| Compound | Space group | Functional | Result |
|---|---|---|---|
| SnC | P4_2/mnm | r²SCAN | volume of the conventional unit cell (Z = 4) 135.0 Å³ |
| SrSe7O15 | Pc | r²SCAN+rVV10 | volume of the conventional unit cell (46 atoms) 690.5 Å³ |
| B4SbAs3 | Pmn2_1 | HSE | unit cell volume (Z = 2) 232.8 Å³ |
| LiNi3Cl8 | C2/m | r²SCAN+U+rVV10 | unit cell volume (24 atoms) 470.9 Å³; volume per atom 19.62 Å³ |